First-principles data

According to r2SCAN meta-GGA, Hf2Zr3 in C2/c, no. 15 has an unscreened Drude plasma frequency ħω_p of 3.57 eV, an unscreened plasma energy (minimum over polarisation directions) of 3.42 eV, a Q_LSP (−ε′/ε″) at 633 nm of 0.06, an absorptance averaged over the solar spectrum in the opaque limit of 39 % and a luminous transmittance of a 10 nm thick film of 16 %. According to HISS, CuFSeSr in P4/nmm, no. 129 (-1% uniaxial strain along [110]) has a min. optical phonon freq. at Γ (imag. as negative) of 66.39 cm-1.